Calculations on YScNiCu (F-43m) with r²SCAN yield a ΔH_f of -0.28 eV per atom.

Calculations on Ga₄La₃Rh₄ (C2/m) with r²SCAN yield a ΔH_f of -0.80 eV per atom.